DFT results

When Fe$_{3}$GaO$_{4}$F$_{4}$ (P2$_{1}$/m, monoclinic) is calculated with r2SCAN+U, the magnetic moment per formula unit is 5.00 μB.
When MnAs (P6$_{3}$/mmc, hexagonal) is calculated with r²SCAN, the total spin moment per formula unit is 3.95 μB.